With PET-MAD-S 1.6 (machine-learned potential), we obtain for Cd₅Se₄Te [R3m] a B0 of 45 GPa.

With DFT-r2SCAN, we obtain for ScFe₂B₂C [I4/mmm] a B0 of 178 GPa.